DFT results

With DFT (r2SCAN), we obtain for SrZrSiO5 (C2/c) (spin-restricted) a rigidity modulus of 56.2 GPa and a Young's modulus of 146 GPa.
Calculations on C16H14O2 (P21) with r2SCAN+rVV10 yield a rigidity modulus of 5.1 GPa, a Young's modulus of 13.4 GPa, a ν of 0.31, a density ρ of 1.35 g/cm^3, a K of 11.4 GPa and an elastic anisotropy (universal index) of 1.6.
With DFT (r2SCAN), we obtain for Sc6PdP2S3 (C2/m) a rigidity modulus of 56.2 GPa, a Young's modulus of 142 GPa, a ν of 0.26, a density ρ of 4.01 g/cm^3, a K of 99.6 GPa and an elastic anisotropy (universal index) of 0.59.
Calculations on TiPdZn6 (Amm2) with DFT (r2SCAN) yield a rigidity modulus of 39.2 GPa, a Young's modulus of 105 GPa, a ν of 0.35, a density ρ of 7.92 g/cm^3, a K of 113 GPa and an elastic anisotropy (universal index) of 1.9.
With DFT (r2SCAN), we obtain for Y3PdGe3 (C2/m) a rigidity modulus of 57.4 GPa, a Young's modulus of 143 GPa, a ν of 0.24, a density ρ of 6.55 g/cm^3, a K of 93.1 GPa and an elastic anisotropy (universal index) of 0.11.
Calculations on HfPt5Sb (P4/mmm) with DFT (r2SCAN) yield a rigidity modulus of 55.8 GPa, a Young's modulus of 153 GPa, a ν of 0.37, a density ρ of 17.2 g/cm^3, a K of 195 GPa and an elastic anisotropy (universal index) of 0.81.
With DFT (r2SCAN), we obtain for CaMg5S6 (C2/m) a rigidity modulus of 52.0 GPa, a Young's modulus of 127 GPa, a ν of 0.22, a density ρ of 2.64 g/cm^3, a K of 75.4 GPa and an elastic anisotropy (universal index) of 0.00.
With DFT (r2SCAN), we obtain for Ca2PdCu2 (Immm) a rigidity modulus of 24 GPa and a Young's modulus of 65 GPa.
With DFT (r2SCAN), we obtain for Y2ZrInO (P4/mmm) a rigidity modulus of 48.3 GPa, a Young's modulus of 124 GPa, a ν of 0.28, a density ρ of 6.42 g/cm^3, a K of 91.4 GPa and an elastic anisotropy (universal index) of 0.24.
Calculations on ReO3-type AlF3 with DFT (r2SCAN) yield a rigidity modulus of 84 GPa and a Young's modulus of 210 GPa.
Calculations on La6Sb4O12Te3 (Fd-3m) with DFT (r2SCAN) yield a rigidity modulus of 37.0 GPa, a Young's modulus of 96.8 GPa, a ν of 0.31, a density ρ of 6.47 g/cm^3, a K of 84.5 GPa and an elastic anisotropy (universal index) of 0.02.
With r2SCAN+U, we obtain for Sr3Ti2VO9 (C2/m) a rigidity modulus of 117 GPa, a Young's modulus of 289 GPa, a ν of 0.24, a density ρ of 5.18 g/cm^3, a K of 182 GPa and an elastic anisotropy (universal index) of 0.01.
Calculations on VNi (P4/mmm) with DFT (r2SCAN) yield a rigidity modulus of 91.9 GPa, a Young's modulus of 243 GPa, a ν of 0.32, a density ρ of 7.86 g/cm^3, a K of 225 GPa and an elastic anisotropy (universal index) of 3.3.
With DFT (r2SCAN), we obtain for Zr6PtZn5 (Immm) a rigidity modulus of 35.8 GPa, a Young's modulus of 97.7 GPa, a ν of 0.37, a density ρ of 8.03 g/cm^3, a K of 121 GPa and an elastic anisotropy (universal index) of 1.7.
Calculations on Cs2Sc9Te12 (P-31m) with r2SCAN+rVV10 yield a rigidity modulus of 20 GPa and a Young's modulus of 51 GPa.
Calculations on CaLa4Zn (P4/mmm) with DFT (r2SCAN) yield a rigidity modulus of 16.6 GPa, a Young's modulus of 41.0 GPa, a ν of 0.24, a density ρ of 5.17 g/cm^3, a K of 25.8 GPa and an elastic anisotropy (universal index) of 0.99.
Calculations on Li5In4 (P-3m1) with DFT (r2SCAN) yield a rigidity modulus of 27.5 GPa, a Young's modulus of 66.0 GPa, a ν of 0.20, a density ρ of 4.72 g/cm^3, a K of 36.4 GPa and an elastic anisotropy (universal index) of 2.5.
With DFT (r2SCAN), we obtain for Lu2CdO4 (Fd-3m) a rigidity modulus of 56 GPa and a Young's modulus of 147 GPa.
Calculations on MnCo2Ga8 (Cmmm) with DFT (r2SCAN) yield a rigidity modulus of 53.9 GPa, a Young's modulus of 135 GPa, a ν of 0.25, a density ρ of 6.81 g/cm^3, a K of 88.0 GPa and an elastic anisotropy (universal index) of 0.54.
With DFT (r2SCAN), we obtain for In2HfF6 (P-3m1) a rigidity modulus of 8.8 GPa, a Young's modulus of 21.3 GPa, a ν of 0.20, a density ρ of 4.56 g/cm^3, a K of 11.1 GPa and an elastic anisotropy (universal index) of 0.98.
With DFT (PBEsol), we obtain for Cr3B4 (Immm) a rigidity modulus of 223 GPa and a Young's modulus of 543 GPa.
Calculations on NiSi3P4 (I-42m) with DFT (r2SCAN) yield a rigidity modulus of 71 GPa and a Young's modulus of 176 GPa.
With DFT (r2SCAN), we obtain for La2CuZn3Al4 (P-4m2) a rigidity modulus of 47.6 GPa, a Young's modulus of 119 GPa, a ν of 0.25, a density ρ of 5.46 g/cm^3, a K of 80.8 GPa and an elastic anisotropy (universal index) of 0.18.
Calculations on orthorhombic perovskite LaGaO3 with DFT (r2SCAN) yield a rigidity modulus of 89 GPa and a Young's modulus of 229 GPa.
Calculations on InSiTe3 (P-31m) with r2SCAN+rVV10 yield a rigidity modulus of 16 GPa and a Young's modulus of 40 GPa.
With DFT (r2SCAN), we obtain for MnFe14Ge (Cmmm) a rigidity modulus of 63 GPa.
Calculations on InSb2Se (Pm) with r2SCAN+rVV10 yield a rigidity modulus of 19.7 GPa, a Young's modulus of 50.7 GPa, a ν of 0.29, a density ρ of 6.37 g/cm^3, a K of 37.9 GPa and an elastic anisotropy (universal index) of 1.2.
Calculations on Hf2Zr2C3O (R-3m) with DFT (r2SCAN) yield a rigidity modulus of 159 GPa, a Young's modulus of 386 GPa, a ν of 0.21, a density ρ of 9.75 g/cm^3, a K of 225 GPa and an elastic anisotropy (universal index) of 0.04.
With DFT (r2SCAN), we obtain for Sc7Ni2Te2 (Imm2) a rigidity modulus of 39.4 GPa, a Young's modulus of 101 GPa, a ν of 0.28, a density ρ of 4.82 g/cm^3, a K of 77.1 GPa and an elastic anisotropy (universal index) of 0.17.
Calculations on Pt9In2Ga (P4/mmm) with DFT (r2SCAN) yield a rigidity modulus of 70.1 GPa, a Young's modulus of 190 GPa, a ν of 0.36, a density ρ of 18 g/cm^3, a K of 226 GPa and an elastic anisotropy (universal index) of 0.34.
With r2SCAN+U, we obtain for HoCuO3 (Pnma) a rigidity modulus of 70 GPa and a Young's modulus of 182 GPa.
Calculations on Zr5AlSn2 (I4/mcm) with DFT (PBEsol) yield a rigidity modulus of 56 GPa and a Young's modulus of 144 GPa.